Calculated properties

Q: What does GW (G₀W₀@PBEsol) give for ordered AlP0.5Sb0.5 [P-4m2]?
A: The computed Eg is 1.17 eV.

Task: estimate the DFT (PBEsol) result for GeZr2NbO8 [P-4m2] (on the lattice of HfZr2NbO8).
Answer: mean distance to the closest neighbouring atom 2.014 Å and average nearest-neighbor distance at the 4-coordinate Ge site 2.000 Å

Task: estimate the DFT (r2SCAN) result for Rb2GeBr6 [Fm-3m].
Answer: calculated density 4.08 g/cm3, energy above the convex hull of competing phases 21 meV per atom and cohesion energy 2.74 eV atom⁻¹

As measured, Cu (Fm-3m) has a bulk modulus of 133 GPa (typical textbook value).
Task: estimate the DFT (PBEsol) result for copper [Fm-3m].
Answer: B0 169 GPa